First-principles data

r²SCAN predicts that a MgRh/ZnO(000-1) Schottky junction has an areal energy density of the interface of -0.39 J/m2.
r²SCAN predicts that a ZrW2/diamond(111) Schottky junction has an areal energy density of the interface of 3.26 J/m2.
r²SCAN gives a PtSb/Ge(100) Schottky junction an areal energy density of the interface of 0.46 J/m2.
r²SCAN predicts that a K/AlGaSb2(001) Schottky junction has an areal energy density of the interface of -0.58 J/m2.
r²SCAN predicts that NbIr on Ge(111) has an areal energy density of the interface of 0.60 J/m2.
r²SCAN gives NbSn2 on AlGaN2(10-10) an areal energy density of the interface of 1.73 J/m2.
r²SCAN gives a Mg/BeTe(001) Schottky junction an areal energy density of the interface of -0.51 J/m2.
r²SCAN predicts that AuGa2 on BP(001) has an areal energy density of the interface of 0.988 J/m2.
r²SCAN predicts that a ScPd/6H-SiC(000-1) Schottky junction has an areal energy density of the interface of 1.53 J/m2.
r²SCAN predicts that NiGe on 6H-SiC(000-1) has an areal energy density of the interface of 1.71 J/m2.
r²SCAN gives W on GaAs(110) an areal energy density of the interface of 1.90 J/m2.
r²SCAN gives a Nb3Au2/GaN(10-10) Schottky junction an areal energy density of the interface of 1.26 J/m2.
r²SCAN gives a NbAu2/AlGaN2(000-1) Schottky junction an areal energy density of the interface of 1.79 J/m2.
r²SCAN gives Hf5Ge3 on SiGe(110) an areal energy density of the interface of 0.78 J/m2.
r²SCAN gives WSi2 on Si(001), with segregated Al an areal energy density of the interface of 1.65 J/m2.
r²SCAN gives an Au5Sn/GaAs(100) Schottky junction an areal energy density of the interface of 0.42 J/m2.
r²SCAN predicts that a Sn4As3/α-Ga2O3(0001) Schottky junction has an areal energy density of the interface of 1.21 J/m2.
r²SCAN predicts that a Zr3Au/ZnO(0001) Schottky junction has an areal energy density of the interface of -4.73 J/m2.
r²SCAN predicts that W on BAs(001) has an areal energy density of the interface of 2.10 J/m2.
r²SCAN gives a V2C/InGaP2(001) Schottky junction an areal energy density of the interface of 1.05 J/m2.
r²SCAN predicts that MoSi2 on CdZnTe2(110) has an areal energy density of the interface of 1.89 J/m2.
r²SCAN predicts that a WSi2/InAs(110) Schottky junction has an areal energy density of the interface of 1.98 J/m2.
r²SCAN gives a HfGe/Cd2SeTe(110) Schottky junction an areal energy density of the interface of 0.64 J/m2.
r²SCAN predicts that WGe2 on CdS(10-10) has an areal energy density of the interface of 1.39 J/m2.
r²SCAN gives a Hf5Si3/InAlAs2(001) Schottky junction an areal energy density of the interface of 0.29 J/m2.
r²SCAN gives a NbB2/InP(100) Schottky junction an areal energy density of the interface of 1.15 J/m2.
r²SCAN predicts that a K/AlSb(001) Schottky junction has an areal energy density of the interface of -0.67 J/m2.
r²SCAN predicts that a PtSi/InGaP2(001) Schottky junction has an areal energy density of the interface of 0.71 J/m2.
r²SCAN predicts that a Ta3B4/InAs(100) Schottky junction has an areal energy density of the interface of 1.55 J/m2.
r²SCAN predicts that an AuGa2/InAlAs2(110) Schottky junction has an areal energy density of the interface of 0.68 J/m2.
r²SCAN gives a W/GaSb(110) Schottky junction an areal energy density of the interface of 1.66 J/m2.
r²SCAN gives a TaAl3/ZnO(0001) Schottky junction an areal energy density of the interface of -2.69 J/m2.